DFT results

trigonal K₂RhO₂F (P-3m1) was studied in r²SCAN, where its formation energy from the elements equals -1.78 eV per atom.